Simulation summary

compound; space group; method; remark; result
PdPt3Sb4Sr2; P-4m2; r2SCAN; -; "cell volume V (10 atoms) 234.0 Å³; volume per atom 23.40 Å³"
NaLiO; C2/m; r2SCAN; -; "cell volume V 396.4 Å³; number of formula units Z 12"
Ni2PbV; P21/m; r2SCAN; -; "cell volume V 118.9 Å³; number of atoms in the cell 8"
Mg2MoO4; P4122; r2SCAN+U; -; "cell volume V 315.3 Å³; number of formula units Z 4; volume per atom 11.26 Å³"
CoTa15; Cmmm; SevenNet-0 (machine-learned potential); -; "cell volume V 569.8 Å³; number of formula units Z 2; volume per atom 17.81 Å³"
Fe2Mn3Pt; P3m1; HSE06; not the ground state; "cell volume V (6 atoms) 92.00 Å³; volume per atom 15.33 Å³"
O3Se; R-3c; r2SCAN; -; "cell volume V (hexagonal axes) 229.1 Å³; number of atoms in the cell 24"
Co4GaIn5Mn2; I4/mmm; r2SCAN; doubtful; "cell volume V 374.3 Å³; number of formula units Z 2"
Br4Cs2Ge; I4/mmm; HSE06; -; "cell volume V (14 atoms) 558.8 Å³; volume per atom 39.91 Å³"
BiSb5Se9; P31m; HSE06+D3; -; "cell volume V (15 atoms) 421.0 Å³; volume per atom 28.06 Å³"
Ga4P3Sb; P-43m; vdW-DF3-opt2; -; "cell volume V 179.4 Å³; number of atoms in the cell 8; volume per atom 22.43 Å³"
InGaAlN3; P3m1; PBE; -; cell volume V (6 atoms) 77.23 Å³
CrFePd3Pt3; Amm2; PBEsol; -; "cell volume V 227.3 Å³; number of formula units Z 2"
Be3HgS3Se; R3m; vdW-DF2; -; "cell volume V (hexagonal axes, 24 atoms) 453.4 Å³; volume per atom 18.89 Å³"
LuO3Y; P3m1; PBE; -; cell volume V (Z = 1) 66.83 Å³
Br8CaCdZn2; P-1; PET-OMAD-S+D3(BJ) (machine-learned potential); -; "cell volume V 307.8 Å³; number of atoms in the cell 12"